Computed values

1. Na2Ni(SeO3)2 (space group P-3): r²SCAN+U unit cell volume (11 atoms) 147.0 Å³
2. rubidium sodium thallium fluoride Rb2NaTlF6 (space group Fm-3m): r2SCAN cell volume (Z = 4) 680.0 Å³
3. ScSn2 (space group P6222): r2SCAN volume of the conventional unit cell (Z = 3) 211.3 Å³
4. gallium germanide GaGe2 (space group Imm2): r2SCAN unit-cell volume 276.8 Å³, number of atoms in the cell 12
5. SrMnPb2 (space group I4/mmm): MACE-MPA-0 (machine-learned potential) (remark: not the ground state) unit cell volume (Z = 4) 490.8 Å³, volume per atom 30.68 Å³
6. Ti2TaAl5 (space group I4/mmm): LDA cell volume V (Z = 2) 244.0 Å³, volume per atom 15.25 Å³
7. lithium copper sulfide LiCu3S2 (space group C2/m): r²SCAN+rVV10 conventional cell volume (Z = 4) 367.4 Å³
8. intermetallic MnFe2Ni3 (space group P2/m): r2SCAN (remark: doubtful: it relaxed to a cell whose proportions differ from the given one's by over 8%) cell volume 69.51 Å³, number of formula units Z 1
9. intermetallic MgCdInBi (space group Pmmm): HSE06 unit-cell volume 103.1 Å³, number of formula units Z 1, volume per atom 25.78 Å³
10. platinum zinc antimonide Pt6ZnSb (space group P4/mmm): PBEsol unit cell volume 123.2 Å³, number of formula units Z 1
11. intermetallic Sc5Ga3 (space group P6_3/mcm): optB86b-vdW cell volume V 329.8 Å³, number of formula units Z 2
12. cesium rubidium tin iodide CsRbSnI6 (space group P4_2/mmc): LDA conventional cell volume (Z = 2) 725.1 Å³
13. EuIF (space group R-3m): r²SCAN+rVV10 unit-cell volume (hexagonal axes, Z = 6) 507.1 Å³
14. anti-NiAs-type RhB: PET-OMat-S (machine-learned potential) unit cell volume 40.97 Å³, number of atoms in the cell 4, volume per atom 10.24 Å³
15. Cs2Sn2Br5Cl (space group Pmc2_1): PET-OMAD-S+D3(BJ) (machine-learned potential) unit cell volume 655.9 Å³, number of formula units Z 2, volume per atom 32.80 Å³
16. intermetallic LaFe3Al2 (space group Cmmm): r2SCAN cell volume V (Z = 2) 205.9 Å³